rhombohedral Rh3NiY2 [No. 166]
functional: r2SCAN meta-GGA
absorption cross section per particle volume (C_abs/V) for a small sphere immersed in water, 400 to 700 nm: 14 μm²/μm³
absorption cross section per particle volume (C_abs/V) for a small sphere immersed in water, 700 to 1350 nm: 3.7 μm²/μm³

orthorhombic Pt8Ca2Si [No. 38]
functional: r2SCAN meta-GGA
absorption cross section per particle volume (C_abs/V) for a small sphere immersed in water, 400 to 700 nm: 16 μm²/μm³
absorption cross section per particle volume (C_abs/V) for a small sphere immersed in water, 700 to 1350 nm: 4.3 μm²/μm³

Ca3CuAu [C2/m]
functional: r2SCAN meta-GGA
absorption cross section per particle volume (C_abs/V) for a small sphere immersed in water, 400 to 700 nm: 53 μm²/μm³
absorption cross section per particle volume (C_abs/V) for a small sphere immersed in water, 700 to 1350 nm: 5.1 μm²/μm³

trigonal LaBa3Sb2O9 [No. 164]
functional: r2SCAN meta-GGA
absorption cross section per particle volume (C_abs/V) for a small sphere immersed in water, 400 to 700 nm: 3.2 μm²/μm³
absorption cross section per particle volume (C_abs/V) for a small sphere immersed in water, 700 to 1350 nm: 4.9 μm²/μm³

orthorhombic InPt2Mg6 [No. 71]
functional: r2SCAN meta-GGA
absorption cross section per particle volume (C_abs/V) for a small sphere immersed in water, 400 to 700 nm: 18 μm²/μm³
absorption cross section per particle volume (C_abs/V) for a small sphere immersed in water, 700 to 1350 nm: 2.9 μm²/μm³

hexagonal AlAg2La [No. 194]
functional: r2SCAN meta-GGA
absorption cross section per particle volume (C_abs/V) for a small sphere immersed in water, 400 to 700 nm: 27 μm²/μm³
absorption cross section per particle volume (C_abs/V) for a small sphere immersed in water, 700 to 1350 nm: 7.3 μm²/μm³

cubic Zn4CoY [No. 216]
functional: r2SCAN meta-GGA
absorption cross section per particle volume (C_abs/V) for a small sphere immersed in water, 400 to 700 nm: 9.6 μm²/μm³
absorption cross section per particle volume (C_abs/V) for a small sphere immersed in water, 700 to 1350 nm: 2.7 μm²/μm³

monoclinic Y4CO3 [No. 13]
functional: r2SCAN meta-GGA
absorption cross section per particle volume (C_abs/V) for a small sphere immersed in water, 400 to 700 nm: 44 μm²/μm³
absorption cross section per particle volume (C_abs/V) for a small sphere immersed in water, 700 to 1350 nm: 7.5 μm²/μm³

hexagonal Sn3Au2PdCa3 [No. 189]
functional: r2SCAN meta-GGA
absorption cross section per particle volume (C_abs/V) for a small sphere immersed in water, 400 to 700 nm: 20 μm²/μm³
absorption cross section per particle volume (C_abs/V) for a small sphere immersed in water, 700 to 1350 nm: 5.4 μm²/μm³

orthorhombic CuCaBaGe2Si [No. 69]
functional: r2SCAN meta-GGA
absorption cross section per particle volume (C_abs/V) for a small sphere immersed in water, 400 to 700 nm: 11 μm²/μm³
absorption cross section per particle volume (C_abs/V) for a small sphere immersed in water, 700 to 1350 nm: 5.1 μm²/μm³

La2Zn5Pb [Cmcm]
functional: r2SCAN meta-GGA
absorption cross section per particle volume (C_abs/V) for a small sphere immersed in water, 400 to 700 nm: 14 μm²/μm³
absorption cross section per particle volume (C_abs/V) for a small sphere immersed in water, 700 to 1350 nm: 5.0 μm²/μm³

BaPtAsO6 [P312]
functional: r2SCAN meta-GGA
absorption cross section per particle volume (C_abs/V) for a small sphere immersed in water, 400 to 700 nm: 4.9 μm²/μm³
absorption cross section per particle volume (C_abs/V) for a small sphere immersed in water, 700 to 1350 nm: 2.7 μm²/μm³

monoclinic Ga3MgCa2 [No. 8]
functional: r2SCAN meta-GGA
absorption cross section per particle volume (C_abs/V) for a small sphere immersed in water, 400 to 700 nm: 13 μm²/μm³
absorption cross section per particle volume (C_abs/V) for a small sphere immersed in water, 700 to 1350 nm: 4.2 μm²/μm³

LaC2 [C2/c]
functional: r2SCAN meta-GGA
absorption cross section per particle volume (C_abs/V) for a small sphere immersed in water, 400 to 700 nm: 50 μm²/μm³
absorption cross section per particle volume (C_abs/V) for a small sphere immersed in water, 700 to 1350 nm: 6.8 μm²/μm³

cubic TbH2
functional: r2SCAN meta-GGA
absorption cross section per particle volume (C_abs/V) for a small sphere immersed in water, 400 to 700 nm: 9.2 μm²/μm³
absorption cross section per particle volume (C_abs/V) for a small sphere immersed in water, 700 to 1350 nm: 31 μm²/μm³

MnCo3 [P-6m2]
functional: r2SCAN meta-GGA
absorption cross section per particle volume (C_abs/V) for a small sphere immersed in water, 400 to 700 nm: 13 μm²/μm³
absorption cross section per particle volume (C_abs/V) for a small sphere immersed in water, 700 to 1350 nm: 3.8 μm²/μm³

hexagonal CuRhBa [No. 187]
functional: r2SCAN meta-GGA
absorption cross section per particle volume (C_abs/V) for a small sphere immersed in water, 400 to 700 nm: 15 μm²/μm³
absorption cross section per particle volume (C_abs/V) for a small sphere immersed in water, 700 to 1350 nm: 5.4 μm²/μm³

Nb3Cu4Si4 [Immm]
functional: r2SCAN meta-GGA
absorption cross section per particle volume (C_abs/V) for a small sphere immersed in water, 400 to 700 nm: 9.8 μm²/μm³
absorption cross section per particle volume (C_abs/V) for a small sphere immersed in water, 700 to 1350 nm: 4.5 μm²/μm³

Zr5Ru4Ag [P4/mmm]
functional: r2SCAN meta-GGA
absorption cross section per particle volume (C_abs/V) for a small sphere immersed in water, 400 to 700 nm: 12 μm²/μm³
absorption cross section per particle volume (C_abs/V) for a small sphere immersed in water, 700 to 1350 nm: 4.9 μm²/μm³

cubic Zn23Dy6 [No. 225]
functional: r2SCAN meta-GGA
absorption cross section per particle volume (C_abs/V) for a small sphere immersed in water, 400 to 700 nm: 12 μm²/μm³
absorption cross section per particle volume (C_abs/V) for a small sphere immersed in water, 700 to 1350 nm: 3.7 μm²/μm³

PdRh3Te6 [R3]
functional: r2SCAN meta-GGA
absorption cross section per particle volume (C_abs/V) for a small sphere immersed in water, 400 to 700 nm: 13 μm²/μm³
absorption cross section per particle volume (C_abs/V) for a small sphere immersed in water, 700 to 1350 nm: 5.8 μm²/μm³

hexagonal Ag3Rh2Mg3 [No. 189]
functional: r2SCAN meta-GGA
absorption cross section per particle volume (C_abs/V) for a small sphere immersed in water, 400 to 700 nm: 20 μm²/μm³
absorption cross section per particle volume (C_abs/V) for a small sphere immersed in water, 700 to 1350 nm: 4.9 μm²/μm³

tetragonal MgLa2Sr [No. 99]
functional: r2SCAN meta-GGA
absorption cross section per particle volume (C_abs/V) for a small sphere immersed in water, 400 to 700 nm: 25 μm²/μm³
absorption cross section per particle volume (C_abs/V) for a small sphere immersed in water, 700 to 1350 nm: 5.0 μm²/μm³

monoclinic NiHf2Ge [No. 11]
functional: r2SCAN meta-GGA
absorption cross section per particle volume (C_abs/V) for a small sphere immersed in water, 400 to 700 nm: 18 μm²/μm³
absorption cross section per particle volume (C_abs/V) for a small sphere immersed in water, 700 to 1350 nm: 6.9 μm²/μm³